DFT results

[vdW-DF] ordered ZnSe0.75Te0.25 [#38], neutral Zn vacancy (V_{Zn}) (next to 2 Se and 2 Te), relative to the pure elements, supercell of 32 atoms (remark: doubtful: it includes the strain energy of another functional's geometry): defect formation energy = 1.64 eV
[PBEsol] Sc5AsTe5 [#12], neutral Sc vacancy (V_{Sc}) (site 3 of 3), relative to the pure elements, supercell of 33 atoms: defect formation energy = 2.17 eV